First-principles data

r²SCAN+rVV10 gives Rb₃Cu₂MgBr₉ (space group No. 164) a total magnetic moment per atom of 0.0 μB per atom.
r²SCAN predicts that CuAl₄ (space group No. 87) has an energy width ΔE of the hyperbolic window of 0.00 eV and an absorptive part ε_2 of the interband dielectric function averaged from 800 to 2500 nm of 57.
vdW-DF2 predicts that SrCa2Mg6Sb6 (space group P-31m) has a hole effective mass (harmonic mean over directions) of 0.244 m_e and a ΔH_mix relative to CaMg₂Sb₂ (P3̄m1) and SrMg₂Sb₂ (P3̄m1) of 3.541 meV per atom.
rVV10 gives TlSnBr3 (space group R-3) (on the lattice of TlSnCl3) a mean NN distance of 2.959 angstrom and a mean distance between the Br site and its first-shell neighbors of 2.908 angstrom.
r²SCAN gives NaAlH₂ (space group No. 6) a first-neighbor distance r(Al–H) of 1.65 angstrom and a first-neighbor distance r(Na–H) of 2.21 angstrom.
r²SCAN predicts that Ba₃Sc₂MoO₉ (space group No. 164) has a volume per atom of 14 Å3/atom.
HSE gives In₄GaSb₅ (space group No. 44) a theoretical minimum vertical band gap of 0.285 eV. In the lab, Ga0.2In0.8Sb (alloy, F-43m) shows a band gap of 0.23 eV (polycrystal, 300 K, electrical and optical).
GGA-PBEsol gives Sr3VO4 (space group P2/c) (remark: without LO-TO splitting) a highest Γ-point phonon frequency of 475 1/cm.
r²SCAN with spin–orbit coupling gives Ga₈BiAs₇ (space group No. 216) (remark: The undoped crystal's own electrons and holes change the coefficient by 10 μV/K or more up to 10¹⁹ per cm³ at 300 K, up to 10¹⁹ at 600 K and up to 10²⁰ at 900 K, and the second set's often at heavier doping and lower temperature too. Those values, of which some even have their sign reversed, hang on the gap, and on giving electrons and holes the same relaxation time. r2SCAN can close a real gap) an intrinsic Seebeck coefficient at 300 K of -63 μV/K, an intrinsic Seebeck coefficient at 600 K of -60 μV/K and an intrinsic Seebeck coefficient at 900 K of -60 μV/K.
GGA-PBEsol predicts that CsLiGa₂S₄ (space group No. 82) has a lowest q = 0 optical phonon frequency ν_opt (minus sign if imaginary) of 18.32 1/cm, a relative permittivity ε_r (electronic contribution, averaged over directions) of 5.082, a long-wavelength index of refraction (isotropic average) of 2.254 and a birefringence (n_e − n_o) of -0.061.
r²SCAN predicts that FrEuO₂ (space group No. 194) has an effective mass of conduction electrons within the a–b plane of 4.0 m_e and a m_e* along c of 4.5 m_e.
HSE gives Ti2Mn2Pt2AlGe (space group P-4m2) a ΔH_f of -0.4 eV per atom.
r²SCAN predicts that SnGe4Se2Te3 (space group Cm) has a ΔH_f of -0.1 eV per atom.
r²SCAN gives disodium phosphite (space group No. 14) a first-neighbor distance r(H–P) of 1.41 angstrom, a first-neighbor distance r(P–O) of 1.52 angstrom and a first-neighbor distance r(Na–O) of 2.32 angstrom.
r²SCAN predicts that zirconium dodecaboride (space group No. 225) (T = 300 K) has a 50% quantile of the κ_L-weighted phonon frequency distribution of 277 1/cm and a 90% quantile of the κ_L-weighted phonon frequency distribution of 586 1/cm.
MACE-MPA-0 (machine-learned potential) predicts that a neutral Ti antisite on the Pd site in TiCoPdGa (space group No. 119) (32-atom simulation cell, with respect to the elemental phases) has a defect formation enthalpy ΔH_f of 0.8 eV.
GGA-PBEsol predicts that Zr₃Nb₂WN₆ (space group No. 156) has a ΔH_f of -1.4 eV per atom.
r²SCAN gives Hf4Pd7Ga6 (space group Im-3m) a reflectance trough wavelength of 570 nm and a reflectivity at the bottom of the spectral dip of 42 %.
r²SCAN+rVV10 gives Cd(XeF2)(BF4)2 (space group P21/c) a volume per atom of 14 Å3/atom.
r²SCAN+rVV10 shifted to the HSE06 gap gives PtO₂(O₂) (space group No. 12) a static refractive index n(0) of 2.14, an electronic part of the relative permittivity (ε_el) of 4.58, a refractive index at 589 nm of 2.23, a long-wavelength Δn of 0.311, an optical birefringence at 589 nm of 0.371 and a V_d of 16.
r²SCAN gives La5NiGe2 (space group Pbam) a ratio of absorption cross-section to particle volume for a small sphere suspended in water at wavelengths of 400 to 700 nm of 16 μm²/μm³ and a ratio of absorption cross-section to particle volume for a small sphere suspended in water at wavelengths of 700 to 1350 nm of 5.1 μm²/μm³.
r²SCAN+rVV10 predicts that Pd₂SeBr₂ (space group No. 141) has a m_e* of 0.92 m_e.
r²SCAN with HSE06 band edges predicts that I replacing Se in Ba₂B₄Se₁₃ (space group No. 14) (site 4e, (x, y, z) = (0.46, 0.23, 0.94), μ limit with the lowest defect E_form) has a formation energy at the VBM for charge state +1 of 0.99 eV, a formation energy at the VBM for charge state 0 of 1.77 eV and a formation energy at the VBM for charge state -1 of 2.74 eV.
r²SCAN+rVV10 predicts that a (001) slab of C₉H₁₀AgNO₃ (space group No. 4) (top layer 2 H, then O, from the bulk band edges) has a conduction band minimum below the vacuum level of 1.8 eV.